Q: What does PBEsol give for Ni3TeO6 [R3] (remark: other calculations of this phase find no net moment)?
A: The magnetic moment per formula unit is 2.00 μB.